Simulation summary

Within r2SCAN meta-GGA, orthorhombic antiperovskite Ca3PN is found to have a lattice vibrational entropy at 50 K of 9.5 J/(mol K), a lattice vibrational entropy at 100 K of 37.5 J/(mol K), a lattice vibrational entropy at 200 K of 93.0 J/(mol K), a lattice vibrational entropy at 298 K of 135.0 J/(mol K), a lattice vibrational entropy at 600 K of 216.5 J/(mol K) and a lattice vibrational entropy at 1000 K of 279.0 J/(mol K).